Computed values

Task: estimate the DFT-r2SCAN result for Ga$_{3}$AlAu$_{4}$Zr$_{4}$ in P$\bar{4}$3m.
Answer: median energy of optical transitions 2.670 eV

Task: estimate the r2SCAN+rVV10 result for Ag2HgSiS4 in Pmn21.
Answer: median energy of optical transitions 5.560 eV

Q: What does SG4 give for AgCuSiSSe$_{2}$ in P2$_{1}$?
A: The median energy of optical transitions is 4.032 eV.

Q: What does LAK give for SrN$_{6}$ in P2$_{1}$/m?
A: The median energy of optical transitions is 6.304 eV.